We ran r2SCAN meta-GGA on Hf2PbC (P63/mmc) and found that its shear modulus is 83.1 GPa, its Young's modulus is 207 GPa, its Poisson ratio is 0.24, its density is 13.3 g/cm³, its hydrostatic bulk modulus is 134 GPa and its universal anisotropy index is 0.03.
We ran r2SCAN meta-GGA on Al₄Ga₂PdY (P4/mmm) and found that its shear modulus is 53.0 GPa, its Young's modulus is 135 GPa, its Poisson ratio is 0.27, its density is 5.08 g/cm³, its hydrostatic bulk modulus is 99.8 GPa and its universal anisotropy index is 0.42.